DFT results

1. monoclinic AgHoSrTe3 (space group P2_1/m, #11): r²SCAN+rVV10 first-neighbor distance r(Ag–Te) 2.82 Å, first-neighbor distance r(Ho–Te) 3.03 Å, first-neighbor distance r(Sr–Te) 3.33 Å
2. tetragonal Ir2Sb2Sr (space group P4/nmm, #129): r2SCAN first-neighbor distance r(Ir–Sb) 2.62 Å, first-neighbor distance r(Sr–Sb) 3.47 Å
3. tetragonal C2RhU2 (space group I4/mmm, #139): r2SCAN first-neighbor distance r(Rh–C) 2.14 Å, first-neighbor distance r(U–C) 2.31 Å
4. tetragonal Ba2Nb3O10Rb (space group P4/mmm, #123): r2SCAN first-neighbor distance r(Nb–O) 1.75 Å, first-neighbor distance r(Ba–O) 2.77 Å, first-neighbor distance r(Rb–O) 3.16 Å